First-principles data

formula  space group  functional  result
RbKHgTe  F-43m  optB88-vdW  unit cell volume 587.9 Å³; number of formula units Z 4; volume per atom 36.74 Å³
YCuNiS4 (yttrium copper nickel sulfide)  Pnma  r2SCAN+rVV10  unit-cell volume (28 atoms) 534.8 Å³; volume per atom 19.10 Å³
ordered Sn0.5Ge0.5S2  P-421m  DFT (PBEsol)  volume of the conventional unit cell 256.8 Å³; number of atoms in the cell 12
SrO2 (strontium oxide)  I4/mmm  DFT (r2SCAN)  unit-cell volume 83.52 Å³; number of atoms in the cell 6; volume per atom 13.92 Å³